Simulation summary

Formula, Space group, Functional, Remark, Result
rhombohedral MgSe5Sn4, "R-3m, #166", r²SCAN, -, cell volume (hexagonal axes) 782.5 Å³; number of atoms in the cell 30
tetragonal FeOs3Ta12, "I4/mmm, #139", PBEsol, -, cell volume 526.7 Å³; number of atoms in the cell 32; volume per atom 16.46 Å³
trigonal Bi2Sr3, "P-3m1, #164", r²SCAN, -, cell volume (5 atoms) 204.5 Å³; volume per atom 40.90 Å³
orthorhombic FeNi3Pt, "Cmcm, #63", PBEsol, -, cell volume (20 atoms) 232.0 Å³
tetragonal Al6CuIrTi, "P4mm, #99", PET-OMat-S (machine-learned potential), -, cell volume 159.7 Å³; number of atoms in the cell 9
rhombohedral Mg3O8Sn2Zn, "R-3m, #166", PET-OMAD-S (machine-learned potential), -, cell volume (hexagonal axes) 476.8 Å³; number of formula units Z 3
trigonal AuCuSn2, "P312, #149", PBEsol, -, cell volume 245.3 Å³; number of atoms in the cell 12; volume per atom 20.44 Å³
K2MgSiTe4, I-4, HSE06, -, cell volume 595.9 Å³; number of atoms in the cell 16
Zr2N2O, C2/m, r²SCAN, -, cell volume (30 atoms) 365.7 Å³; volume per atom 12.19 Å³
trigonal CCl2Zr2, "P-3m1, #164", r2SCAN+rVV10, -, cell volume 91.60 Å³; number of atoms in the cell 5
orthorhombic Al2Au3Cu, "Pmc21, #26", r²SCAN, -, cell volume (12 atoms) 187.2 Å³
orthorhombic AgBiKRb, "Amm2, #38", r2SCAN+rVV10, -, cell volume (16 atoms) 587.2 Å³
monoclinic O8Pt3Sn, "C2/m, #12", PBEsol, -, cell volume (Z = 2) 264.9 Å³; volume per atom 11.04 Å³
Ga4Al3N3Sb4, R3m, r²SCAN, -, cell volume (hexagonal axes) 862.9 Å³; number of formula units Z 3; volume per atom 20.55 Å³
trigonal Cl6GaInU, "P-31c, #163", r2SCAN+U, -, cell volume 610.4 Å³; number of formula units Z 2
rhombohedral GaInO3, "R32, #155", r²SCAN, -, cell volume (hexagonal axes) 334.4 Å³; number of formula units Z 6
cubic Br3PSr3, "I4132, #214", r2SCAN+rVV10, -, cell volume (Z = 8) 1897 Å³
hexagonal As3Cu2K3Si, "P-62m, #189", r2SCAN+rVV10, -, cell volume (Z = 1) 218.9 Å³
La3Te4, R-3m, r2SCAN+rVV10, -, "cell volume (hexagonal axes, 21 atoms) 793.9 Å³"
cubic In12Mn, "Im-3, #204", PBEsol, -, cell volume 625.0 Å³; number of atoms in the cell 26
tetragonal AlHfSc2, "P4/mmm, #123", PET-MAD-S 1.6 (machine-learned potential), -, cell volume (4 atoms) 85.88 Å³; volume per atom 21.47 Å³
trigonal CoMnNi, "P3m1, #156", SevenNet-0 (machine-learned potential), -, cell volume 32.51 Å³; number of atoms in the cell 3
Ti3MoIn2, Cmmm, r²SCAN, -, cell volume 213.6 Å³; number of atoms in the cell 12; volume per atom 17.80 Å³
cubic AgAuCoIn, "F-43m, #216", r²SCAN, not the ground state, cell volume (16 atoms) 272.3 Å³
tetragonal CrIrPt2, "P4/mmm, #123", r²SCAN, -, cell volume 57.64 Å³; number of formula units Z 1; volume per atom 14.41 Å³
monoclinic MgO8W2Zn, "P2, #3", LDA, -, cell volume (12 atoms) 127.1 Å³
monoclinic SeSiTe, "P21/c, #14", r2SCAN+rVV10, -, cell volume 1496 Å³; number of atoms in the cell 48
MoCoNiCu, I-4m2, EAM (force field), -, cell volume 98.39 Å³; number of formula units Z 2
cubic AgIn2, "Fm-3m, #225", HSE06, -, cell volume 294.0 Å³; number of atoms in the cell 12; volume per atom 24.50 Å³
monoclinic Cs2PbS4Zn2, "C2/m, #12", PBEsol, -, cell volume (18 atoms) 481.3 Å³; volume per atom 26.74 Å³
triclinic LuO4Ta, "P1, #1", MACE-MPA-0 (machine-learned potential), -, cell volume (24 atoms) 307.1 Å³; volume per atom 12.79 Å³
orthorhombic Co3O6Tl, "Cmcm, #63", r²SCAN, -, cell volume (40 atoms) 454.4 Å³; volume per atom 11.36 Å³